Simulation summary

NaCaAs (P4/nmm); HSE06; computed minimum vertical gap between the valence and conduction bands 1.92 eV; computed E_g^SOC 1.70 eV
As1 Mg2 P1 Sr1 (Cm); PET-MAD-S 1.6 (machine-learned potential); average volume per atom 24.1 Å³ per atom
Br2 O2 Os1 (I4/mmm); HSE06; largest absolute integrated magnetization in any Os atomic sphere 0.65 μB; largest absolute integrated magnetization in any Br atomic sphere 0.15 μB
Fd-3m MgCu2(100) on I-42m V3S(110); r2SCAN+rVV10; interfacial work of separation 2.59 J m⁻²; shortest interfacial contact distance 2.36 Å; interfacial contact potential 0.76 eV
In1 Pt1 Rh2 Sc4 (R-3m); r²SCAN; real relative permittivity (n² − k²) at 633 nm -2.3; imaginary dielectric function ε_2(633 nm) 6.8
Th2OsAg (P21/m); r²SCAN; Ag 4d electron count per atom (filled states) 9.6; occupied Ag 4d band center relative to the Fermi level -5.67 eV
(C4H4N2)(C2I2F4) (P-1); r2SCAN+rVV10 shifted to the HSE06 gap; n(589 nm) at 58° from c 1.59; real part of the refractive index at 589 nm with the electric field 27° off the b axis 1.76; n(589 nm) at 32° from c 2.09
Cs2 Mo3 O12 Zr1 (C2/c); HSE06; high-frequency dielectric constant 2.91; refractive index n 1.71; birefringence Δn 0.065; sub-bandgap reflectance 0.068; electronic polarizability volume 33.0 Å³ per formula unit
Ca2 In3 Pd1 (Pmm2); r²SCAN; orbital-resolved DOS at E_F for Ca 3d (eV⁻¹ per Ca atom) 0.30; orbital-resolved DOS at E_F for Pd 4d (eV⁻¹ per Pd atom) 0.20; orbital-resolved DOS at E_F for In 5s (eV⁻¹ per In atom) 0.033; orbital-resolved DOS at E_F for In 5p (eV⁻¹ per In atom) 0.44
Al1 Se1 (P6_3/mmc), holes; r2SCAN+SOC; Seebeck coefficient α for a doping density of 1e+18/cm³ at 900 K 630 uV/K; Seebeck coefficient α for a doping density of 1e+19/cm³ at 900 K 433 uV/K; Seebeck coefficient α for a doping density of 1e+20/cm³ at 900 K 236 uV/K
Ba2Pd4GaAs3 (P-4m2); r²SCAN; Ga quadrupolar coupling constant C_Q (absolute value) 11.1 MHz; Ga NQR frequency ν_NQR (highest line) 5.57 MHz
Cu1 Mg3 Pt4 (P4/mmm); r²SCAN; average net Bader charge per Mg atom 1.62 e; average net Bader charge per Pt atom -1.28 e; average net Bader charge per Cu atom 0.24 e
S5 Se1 Sn3 (P31m), under biaxial strain of +0.75% in the (0001) plane; rVV10 (remark: without LO-TO splitting); top zone-centre optical mode 298 cm-1
alpha-CsCl; LDA; formation energy -2.17 eV atom⁻¹; vs measured: formation enthalpy -442.8 kJ/mol (298 K)
Al1 Te3 Y4 (Cmmm); r2SCAN+rVV10; resistivity–mean free path product along the worst axis 28.3 ×10⁻¹⁶ Ω m²
Mo1 S4 Ta1 (P-6m2); rev-vdW-DF2; density of electronic states g(E) within roughly 0.2 eV on either side of the Fermi level 0.411 states/eV per atom